Computed values

| compound | space group | case | theory | result |
|---|---|---|---|---|
| KRb3Cs4Br8 | R-3m | - | r²SCAN+rVV10 | mean atoms-in-molecules (AIM) charge on Cs 0.83 e; mean atoms-in-molecules (AIM) charge on Rb 0.84 e; mean atoms-in-molecules (AIM) charge on K 0.85 e; mean atoms-in-molecules (AIM) charge on Br -0.84 e |
| AlGaCu2Te4 | I-42m | - | r²SCAN+rVV10 | gravimetric heat capacity at constant volume (298 K) 0.258 J/(g K) |
| AlB2-type magnesium diboride | - | - | DFT-r2SCAN | interband contribution to ε_2 at 3 eV 4.3; interband contribution to ε_2 at 5 eV 5.0 |
| BaSbSe2F | P-1 | conduction electrons | r²SCAN + spin-orbit coupling | thermoelectric power at 600 K and a carrier density of 1e+18 cm⁻³ -567 μV/K; thermoelectric power at 600 K and a carrier density of 1e+19 cm⁻³ -370 μV/K; thermoelectric power at 600 K and a carrier density of 1e+20 cm⁻³ -186 μV/K; thermoelectric power at 600 K and a carrier density of 1e+21 cm⁻³ -83 μV/K |
| Ta3PbS6 | P63/mcm | Sb substituting for Ta (site 1 of 2), 1 in 12 | DFT-r2SCAN | energy of substitution 5.06 eV |
| SnMnLi2S4 | Pc | evaluated at temperature T = 300 K | DFT-r2SCAN | κ_L ∥ a (within one 100 nm grain) 4.2 W/m·K; lattice contribution to the thermal conductivity along b within one grain of size 100 nm 3.1 W/m·K; κ_L ∥ c (within one 100 nm grain) 3.6 W/m·K |
| Cu2SbTe2 | P63/mmc | - | r²SCAN+rVV10 | E_exf 32.5 meV/Å^2; energy cost per atom of exfoliating a layer 95 meV per atom; single-layer electronic density of states at the Fermi energy 0.82 per eV per atom; monolayer work function 5.03 eV; monolayer thickness excluding van der Waals radii 5.01 Å |
| ScY3K4Se8 | R-3m | - | r²SCAN+rVV10 | electron effective mass m* 0.78 m0 |
| In2EuAs2 | P63/mmc | - | r²SCAN+D3 | longitudinal sound speed 3.87 km/s; speed of sound (shear) 2.24 km/s; θ_D 245 K |
| Rb2CsGe2Br7 | C2/m | - | r²SCAN+rVV10 | ΔE(VB1–VB2) 0.45 eV |
| MgNiO2 | I41/amd | at 300 K | r²SCAN+U | median free path of the heat carriers 410 nm; median v_g (heat carriers) 4.7 km/s; median phonon scattering time for heat-carrying modes 89 ps |
| C13H4O2S5 | P-1 | - | r²SCAN+rVV10 | 3p orbital population per S atom (occupied states) 3.8; band center ε_3p − E_VBM of occupied S states -3.61 eV |